Task: estimate the r2SCAN+rVV10 result for francium phosphide in No. 194.
Answer: ħω_p 0.64 eV, RMS Fermi velocity 2.29 ×10⁵ m/s, ρ·λ 419 ×10⁻¹⁶ Ω m², smallest intraband plasma frequency 0.63 eV, largest intraband plasma frequency 0.64 eV and ρλ along the most favorable axis 412 ×10⁻¹⁶ Ω m²

Q: What does r²SCAN give for the (015) surface of CuZr2N3 in Immm?
A: The γ<sub>surf</sub> is 1.24 J/m2.

Q: What does r2SCAN with HSE06 band edges give for Sr vacancy in Sr3WN4 in Pmn21 (site 2a at 0 0.14 0)?
A: The (2−/−) charge transition level above the VBM is 1.12 eV and the (2−/−) charge transition level below the CBM is 2.01 eV.

Task: estimate the r²SCAN result for HfTi<sub>2</sub>Si<sub>3</sub> in No. 2.
Answer: average DOS within approximately ±0.4 eV of the Fermi level 0.398 states/eV per atom and energy difference ΔE with respect to the C2 ordered configuration -1.647 meV per atom